First-principles data

With MACE-MPA-0 (machine-learned potential), we obtain for MnFe4 (Fmmm) a volume of the unit cell (20 atoms) of 230.9 Å³ and a volume per atom of 11.55 Å³.

With DFT-PBEsol, we obtain for TaMo2CrN2 (P4mm) a unit cell volume (6 atoms) of 69.36 Å³.

With DFT-PBEsol, we obtain for Zr2Nb3Al (P63/mmc) a unit cell volume of 228.5 Å³ and a number of atoms in the cell of 12.

With DFT-PBEsol, we obtain for K2TeI2Br2 (Fmmm) a cell volume V of 1060 Å³ and a number of formula units Z of 4.